Calculations on Ga₃Ir₂Ba (Cmcm, orthorhombic) with r2SCAN meta-GGA yield a volume of the unit cell (Z = 4) of 469.2 Å³ and a volume per atom of 19.55 Å³.
Calculations on MgGeAl₂In₂O₈ (Cm, monoclinic) with SevenNet-0 (machine-learned potential) (remark: doubtful: it relaxed to a cell whose proportions differ from the given one's by over 8%) yield a unit-cell volume (28 atoms) of 341.0 Å³.
With r2SCAN meta-GGA, we obtain for Ti₂ZnO₄ (R3m, rhombohedral) a cell volume V (hexagonal axes, 42 atoms) of 455.3 Å³.
With DFT (PBE), we obtain for ordered Hf₀.₅Ti₀.₅Si₄C₅ (Cm, monoclinic) a unit-cell volume of 450.5 Å³ and a number of atoms in the cell of 40.
Calculations on GaB₂N₂As (Cm, monoclinic) with DFT-LDA yield a volume of the unit cell (Z = 2) of 117.7 Å³.
Calculations on SnTi₂Pb₃O₉ (P4/mmm, tetragonal) with revPBE yield a unit cell volume (Z = 1) of 200.1 Å³.
Calculations on Mn₂Ni₃Bi₂O₁₂ (R-3, rhombohedral) with r2SCAN meta-GGA yield a volume of the unit cell (hexagonal axes, Z = 3) of 594.5 Å³.
Calculations on Co₃PdGeSi₃ (R3, rhombohedral) with PET-OMAD-S (machine-learned potential) yield a cell volume V (hexagonal axes, Z = 3) of 280.2 Å³.